Computed values

Cr2VMoO6 (R3) was studied in r2SCAN+U, where its molar heat capacity at constant volume at 50 K equals 12 J/(mol K), its molar heat capacity at constant volume at 100 K equals 53 J/(mol K), its molar heat capacity at constant volume at 200 K equals 137 J/(mol K), its molar heat capacity at constant volume at 298 K equals 183 J/(mol K), its molar heat capacity at constant volume at 600 K equals 230 J/(mol K) and its molar heat capacity at constant volume at 1000 K equals 242 J/(mol K).

Within r2SCAN+rVV10, amorphous Si52B30Ca10La8 oxide (remark: a learned potential made the glass) is found to have a vibrational entropy at 300 K of 1.85 k_B per atom and an E_ZPE of 104 meV/atom.

Within r2SCAN, Cu2Y2O2TeS (P4mm, No. 99) is found to have a molar heat capacity at constant volume at 50 K of 59.2 J/(mol K), a molar heat capacity at constant volume at 100 K of 111.2 J/(mol K), a molar heat capacity at constant volume at 200 K of 158.4 J/(mol K), a molar heat capacity at constant volume at 298 K of 177.6 J/(mol K), a molar heat capacity at constant volume at 600 K of 193.6 J/(mol K) and a molar heat capacity at constant volume at 1000 K of 197.6 J/(mol K).

Co6Ga2TiSc3 (Immm, No. 71) was studied in PBEsol+DMFT, where its electronic specific-heat coefficient γ equals 25.88 mJ/(mol K²).

Within r2SCAN, Pd4Eu3P4 (Pmmm, No. 47) is found to have an energy above hull (E_hull) of 0.0 meV/atom, a cohesive energy per atom of 4.44 eV per atom, a total DOS at the Fermi energy of 0.74 per eV per atom, an unrenormalized Sommerfeld coefficient γ0 of 19.2 mJ/(mol K²) and a mass per unit volume of 8.00 g/cm3.

Within r2SCAN, Zr6MgN (P-1, No. 2) is found to have an energy above hull (E_hull) of 98 meV/atom, a cohesive energy per atom of 5.51 eV per atom, a total DOS at the Fermi energy of 0.77 per eV per atom, an unrenormalized Sommerfeld coefficient γ0 of 14.56 mJ/(mol K²) and a mass per unit volume of 5.82 g/cm3.

Within r2SCAN, InPtZr (F-43m, No. 216) (remark: doubtful: the average over energy may be far from the value at the Fermi level itself, and can even change the other way) is found to have a molar heat capacity at constant pressure and 300 K of 76.35 J/(mol K) and an entropy S at T = 298.15 K of 122.49 J/(mol K).

Within r2SCAN, PaK2TeO6 (P4mm, No. 99) is found to have an energy above hull (E_hull) of 64 meV/atom, a cohesive energy per atom of 5.08 eV per atom, a total DOS at the Fermi energy of 0.14 per eV per atom, an unrenormalized Sommerfeld coefficient γ0 of 3.3 mJ/(mol K²), a mass per unit volume of 5.80 g/cm3 and a ΔHf (incl. SOC) of -2.348 eV per atom.

TaNbPd2 (Pmmm) was studied in r2SCAN, where its energy above hull (E_hull) equals 65 meV/atom, its cohesive energy per atom equals 5.94 eV per atom, its total DOS at the Fermi energy equals 0.77 per eV per atom, its unrenormalized Sommerfeld coefficient γ0 equals 7.24 mJ/(mol K²), its mass per unit volume equals 12.57 g/cm3 and its ΔHf (incl. SOC) equals -0.290 eV per atom.

Within r2SCAN, Y3Pd4Si4 (Immm) is found to have an energy above hull (E_hull) of 19 meV/atom, a cohesive energy per atom of 5.31 eV per atom, a total DOS at the Fermi energy of 0.54 per eV per atom, an unrenormalized Sommerfeld coefficient γ0 of 14.1 mJ/(mol K²) and a mass per unit volume of 6.54 g/cm3.

Within r2SCAN, Al2ZnLa4 (R-3m, No. 166) is found to have an energy above hull (E_hull) of 101 meV/atom, a cohesive energy per atom of 3.75 eV per atom, a total DOS at the Fermi energy of 0.95 per eV per atom, an unrenormalized Sommerfeld coefficient γ0 of 15.68 mJ/(mol K²) and a mass per unit volume of 5.26 g/cm3.

Within r2SCAN, Mn5CrTi2B2 (P4/mbm, No. 127) is found to have an energy above hull (E_hull) of 72 meV/atom, a cohesive energy per atom of 4.44 eV per atom, a total DOS at the Fermi energy of 0.50 per eV per atom, an unrenormalized Sommerfeld coefficient γ0 of 11.8 mJ/(mol K²) and a mass per unit volume of 6.51 g/cm3.